Simulation summary

BaZrAs₂ (R3̄m) | DFT (r2SCAN) | unit cell volume (hexagonal axes, Z = 3) 324.1 Å³
Cu₅Zn₄Ga (P4/nmm) | DFT (r2SCAN) | conventional cell volume 251.0 Å³ | number of atoms in the cell 20